First-principles data

1. β-brass (CuZn) (space group Pm-3m): PBEsol volume of the unit cell 24.85 Å³, number of atoms in the cell 2
2. Ba3MnO4F (space group C2/c): PBE+U volume of the unit cell (Z = 4) 643.3 Å³
3. Al3RhN (space group Pm-3m): r²SCAN volume of the unit cell 60.09 Å³, number of atoms in the cell 5
4. wurtzite HgS (space group P63mc): rev-vdW-DF2 volume of the unit cell (Z = 2) 105.7 Å³
5. Pt3Si2S6 (space group R-3m): r2SCAN+rVV10 volume of the unit cell (hexagonal axes, 33 atoms) 904.5 Å³, volume per atom 27.41 Å³
6. C24H14N2O2Se2 (space group P21/c): r2SCAN+D3(BJ) volume of the unit cell 905.4 Å³, number of formula units Z 2
7. ZnGeO3 (space group P21/m): r2SCAN+D3(BJ) volume of the unit cell (10 atoms) 119.4 Å³, volume per atom 11.94 Å³
8. Mg2AlO2(BO3) (space group P2/m): r²SCAN volume of the unit cell (18 atoms) 165.4 Å³